{"formula": "BaZnO2", "sg": "Cmcm", "xc": "DFT (r2SCAN)", "u_rms(O) along a at 298 K [Å]": 0.090, "root-mean-square displacement of oxygen atoms along b at 298 K [Å]": 0.091, "root mean square atomic displacement (O, ∥ c, 298 K) [Å]": 0.107}